Compound & Symmetry & Functional & Result \\
\hline
Nb2V2AlB3 & P63/mmc & DFT-PBE & cell volume 202.4 Å³; number of formula units Z 2; volume per atom 12.65 Å³ \\
Tl3NbTe4 & I-43m & DFT-r2SCAN & cell volume 590.6 Å³; number of atoms in the cell 16 \\
Cl$_{2}$·2H$_{2}$O & C2 & r2SCAN+D4 & cell volume (Z = 2) 222.9 Å³; volume per atom 13.93 Å³ \\
Fe2Sb2PS & Pm & PET-OMat-S (machine-learned potential) & cell volume 101.2 Å³; number of formula units Z 1 \\
Ga$_{3}$In$_{4}$As$_{4}$Sb$_{3}$ & R3m & SOGGA11 & cell volume (hexagonal axes, 42 atoms) 1216 Å³; volume per atom 28.96 Å³ \\
Tl2GeTe3 & C2/m & HSEsol & cell volume (24 atoms) 818.6 Å³ \\
ZrSi$_{2}$N$_{4}$ & Pm & MACE-MPA-0 (machine-learned potential) & cell volume (Z = 2) 174.8 Å³ \\
MgZn2-type DyRe$_{2}$ & - & DFT-r2SCAN & cell volume (12 atoms) 221.6 Å³; volume per atom 18.47 Å³ \\
CeTh$_{2}$C$_{6}$ & C2/c & DFT-r2SCAN & cell volume (Z = 4) 558.7 Å³; volume per atom 15.52 Å³ \\
LaTiAl$_{4}$ & P6/mmm & DFT-r2SCAN & cell volume (Z = 1) 120.8 Å³ \\
Be$_{5}$Pt & F-43m & AM05 & cell volume (24 atoms) 209.2 Å³ \\
AgGaTeS & Pna2$_{1}$ & DFT-r2SCAN & cell volume (Z = 4) 411.8 Å³ \\